crystal; space group; case; theory; electron mobility at 600 K (AMSET) [cm²/(V s)]; AMSET electron mobility along the second-best axis at 600 K [cm²/(V s)]; ratio of POP to total scattering rate for electrons in the pristine crystal at T = 600 K [%]; intrinsic electron–polar-phonon scattering rate at 600 K [per ps]; electron mobility at n = 10¹⁹ cm⁻³ and 600 K (AMSET) [cm²/(V s)]; electron conductivity σ_n at 600 K (10¹⁹ electrons/cm³, AMSET) [S/cm]
AsAu2SbTe2; P2_1/c; temperature: 600, bands: hse06, carriers: electrons, doping: 19; AMSET without the carriers' screening of phonons (r2SCAN's bands fitted to HSE06's, with spin-orbit coupling); 452; 299; 72; 8.4; 333; 535
In7NaS14Tl6; R-3; temperature: 600, bands: hse06, carriers: electrons, doping: 19; AMSET without the carriers' screening of phonons (r2SCAN's bands fitted to HSE06's, with spin-orbit coupling); 29; 25; 98; 194.2; 27; 44